Simulation summary

K1 Ni1 O2 [P-1] / r²SCAN / unit-cell volume 353.5 Å³ / number of formula units Z 6
Ba4F4ICl3 [I4mm] / PBE / unit-cell volume 602.2 Å³ / number of formula units Z 2 / volume per atom 25.09 Å³
zinc blende GaP [F-43m] / r²SCAN / unit-cell volume (Z = 4) 164.5 Å³
H6 Mg2 Ru1 [Fm-3m] / r2SCAN-L / unit-cell volume 283.9 Å³ / number of formula units Z 4
Fe1 Ga1 Ir2 [P4/mmm] / r²SCAN / unit-cell volume 54.72 Å³ / number of formula units Z 1
Li3 Mn1 Zn4 [P4/mmm] / PBEsol / unit-cell volume 110.8 Å³ / number of atoms in the cell 8
Ga1 Ge3 La2 Pd4 [P-4m2] / r²SCAN / unit-cell volume (10 atoms) 194.6 Å³
Al1 Nb1 O3 [P-6m2] / r²SCAN / unit-cell volume 50.95 Å³ / number of formula units Z 1